Formula & Space group & Case & Method & VBM depth below vacuum [eV] \\
\hline
Ba2RuO2Se2(010) slab & C2/m & 4.0 Å slab & HSE12s & 4.5 \\
Bi4SnS7(0001) slab & P-3m1 & top layer S, then Bi, S and Bi, from the bulk band edges & hybrid DFT (HSE06) & 6.3 \\